{"compound": "η-W3Co3C", "method": "r2SCAN", "plasma energy ħω_p [eV]": 1.80, "square root of the mean-square Fermi velocity [×10⁵ m/s]": 1.38, "figure of merit ρ_0λ [×10⁻¹⁶ Ω m²]": 23.4, "degree of transport spin polarisation [%]": 3}
{"compound": "HfTiMoRh", "space_group": "P4mm", "method": "r2SCAN", "ρλ product along the least favorable axis [×10⁻¹⁶ Ω m²]": 14.1}
{"compound": "BaYFe4O7", "space_group": "C2, monoclinic", "method": "r2SCAN+U", "E_form [eV per atom]": -2.2}
{"compound": "ZrPt2Si2", "space_group": "P4/nmm", "method": "r2SCAN", "remark": "metallic, and in good metals electrons carry most of the heat", "B/G": 2.83, "v_l [km s⁻¹]": 5.03, "shear wave velocity [km s⁻¹]": 2.47, "average acoustic velocity [km s⁻¹]": 2.77, "T_Debye [K]": 326, "κ_min [W/m·K]": 0.87}
{"compound": "LaNiGa3", "space_group": "I-4m2, tetragonal", "method": "AM05", "remark": "doubtful: it includes the strain energy of another functional's geometry", "E_form [eV per atom]": -0.6}
{"compound": "RbBaNbSe4", "space_group": "P2_1/m, monoclinic", "method": "r2SCAN+rVV10", "E_hull [meV per atom]": 0.0, "cohesive energy (E_coh) [eV per atom]": 4.47, "density [g/cc]": 4.45}
{"compound": "BiV2O6", "space_group": "P21/m", "method": "r2SCAN", "E_form [eV per atom]": -2.2}
{"compound": "VCr2", "space_group": "Fd-3m, cubic", "method": "HSEsol", "lowest optical phonon frequency at Γ (imaginary shown as negative) [cm^-1]": 220.3}
{"compound": "zirconium(IV) selenide", "space_group": "R-3m, rhombohedral", "system": "2D form, 4 layers thick", "method": "rVV10", "cleavage energy [J m-2]": 0.4}
{"compound": "IrB3", "space_group": "P6_3/mmc, hexagonal", "method": "r2SCAN", "plasma energy ħω_p [eV]": 7.15, "square root of the mean-square Fermi velocity [×10⁵ m/s]": 6.44, "figure of merit ρ_0λ [×10⁻¹⁶ Ω m²]": 6.63, "minimum plasma energy ħω_p [eV]": 4.98, "maximum Drude plasma frequency [eV]": 10.19, "ρλ product along the best axis [×10⁻¹⁶ Ω m²]": 3.47}
{"compound": "Pnma NdScO3(001) on P-4m2 AlInP2(112) [zincblende (110)], fit 4", "method": "r2SCAN+rVV10 with HSE06 band edges", "remark": "4f levels left out", "valence band lineup (NdScO3 measured from AlInP2) [eV]": -2.24, "conduction band lineup (NdScO3 measured from AlInP2) [eV]": 1.69}
{"compound": "ZrRu2N3", "space_group": "P4/mmm, tetragonal", "method": "HSE06", "DOS near E_F (about ±0.4 eV) [states/eV per atom]": 0.283, "spin polarisation near the Fermi level [%]": -43.16, "largest single-site spin moment (m_max) [μ_B]": 1.202}
{"compound": "NbGa2", "space_group": "Pnma, orthorhombic", "method": "r2SCAN", "cell volume per atom [Å3/atom]": 16}
{"compound": "TiCu2", "space_group": "Cmcm", "system": "(100) surface, 3.9 Å film", "method": "PET-OMAD-S (machine-learned potential)", "γ_surf [J m-2]": 2.0}
{"compound": "Nb2Se(001) deposited on ZrS2(0001)", "method": "r2SCAN+rVV10", "remark": "this method failed a lab check: work of separation", "ideal work of separation [J m-2]": 0.791}
{"compound": "KAlSiS4", "space_group": "I-4", "method": "r2SCAN+rVV10", "main component V_zz of the EFG tensor at K [×10²¹ V/m²]": 1.61, "EFG asymmetry parameter η at the K site": 0.00, "unsigned quadrupole coupling constant (QCC) of K [MHz]": 2.35, "highest pure quadrupole resonance frequency of potassium [MHz]": 1.18, "main component V_zz of the EFG tensor at Al [×10²¹ V/m²]": 0.73, "EFG asymmetry parameter η at the Al site": 0.00}
{"compound": "CaMn2Cl6", "space_group": "C2/m, monoclinic", "method": "r2SCAN+U+rVV10", "electron effective mass m* [m_e]": 1.90}
{"compound": "calcium zinc oxysulfide", "space_group": "Cmc2_1, orthorhombic", "method": "r2SCAN", "second-order elastic constant C11 [GPa]": 145, "second-order elastic constant C12 [GPa]": 62.7, "second-order elastic constant C13 [GPa]": 34.5, "second-order elastic constant C22 [GPa]": 124, "second-order elastic constant C23 [GPa]": 46.1, "second-order elastic constant C33 [GPa]": 145}
{"compound": "InGe2", "space_group": "C2/m", "method": "LDA", "lowest optical phonon frequency at Γ (imaginary shown as negative) [cm^-1]": 46.43}
{"compound": "ErRu2P2", "space_group": "I4/mmm, tetragonal", "method": "r2SCAN", "cell volume per atom [Å3/atom]": 15}
{"compound": "LaInGe", "space_group": "Cmcm, orthorhombic", "method": "r2SCAN", "plasma energy ħω_p [eV]": 2.74, "square root of the mean-square Fermi velocity [×10⁵ m/s]": 5.04, "figure of merit ρ_0λ [×10⁻¹⁶ Ω m²]": 37.2, "minimum plasma energy ħω_p [eV]": 2.48, "maximum Drude plasma frequency [eV]": 2.96, "ρλ product along the best axis [×10⁻¹⁶ Ω m²]": 31.1}
{"compound": "C3H9N9O2", "space_group": "P2_1, monoclinic", "method": "r2SCAN+rVV10", "nearest-neighbour H–N distance [Å]": 1.01, "nearest-neighbour C–H distance [Å]": 1.09, "nearest-neighbour O–N distance [Å]": 1.25, "N–N nearest-neighbor distance [Å]": 1.30, "nearest-neighbour C–N distance [Å]": 1.32}
{"compound": "Mn3Co3Ga2", "space_group": "Pmmm, orthorhombic", "method": "r2SCAN", "E_form [eV per atom]": -0.2}
{"compound": "ZrNbNiP", "space_group": "P2_1/m, monoclinic", "method": "r2SCAN", "main component V_zz of the EFG tensor at Zr [×10²¹ V/m²]": 2.49, "EFG asymmetry parameter η at the Zr site": 0.83, "unsigned quadrupole coupling constant (QCC) of Zr [MHz]": 10.6, "highest pure quadrupole resonance frequency of zirconium [MHz]": 2.88, "main component V_zz of the EFG tensor at Nb [×10²¹ V/m²]": -3.35, "EFG asymmetry parameter η at the Nb site": 0.00}
{"compound": "NaEuCr2O8", "space_group": "I-4m2, tetragonal", "method": "r2SCAN", "magnetic moment [μB/atom]": 0.0}
{"compound": "(010)-oriented strontium pyroniobate surface", "space_group": "Cmc2_1, orthorhombic", "method": "r2SCAN", "O adsorption energy with the functional used in this calculation [eV]": 3.28}
{"compound": "La6RuPt3", "space_group": "P2_1/c, monoclinic", "method": "r2SCAN", "ρλ product along the least favorable axis [×10⁻¹⁶ Ω m²]": 51.0}
{"compound": "V4WRu5", "space_group": "P4/mmm, tetragonal", "method": "r2SCAN", "second-order elastic constant C11 [GPa]": 393, "second-order elastic constant C12 [GPa]": 193, "second-order elastic constant C13 [GPa]": 233, "second-order elastic constant C33 [GPa]": 343, "second-order elastic constant C44 [GPa]": 105, "second-order elastic constant C66 [GPa]": 106}
{"compound": "LaU2O6", "space_group": "P2_1, monoclinic", "method": "HSE06", "theoretical electronic band gap [eV]": 1.8}
{"compound": "FrTi3F9", "space_group": "C2/m, monoclinic", "method": "r2SCAN+U", "DOS at E_F with SOC [per eV per atom]": 0.23}
{"compound": "Sn2Ge3S2Te3", "space_group": "Cm, monoclinic", "system": "+0.5% uniaxial strain parallel to [100]", "method": "HSE06", "cell volume per atom [Å3/atom]": 27}
{"compound": "Nb6GaC4", "space_group": "Cmcm, orthorhombic", "method": "r2SCAN", "E_form [eV per atom]": -0.6}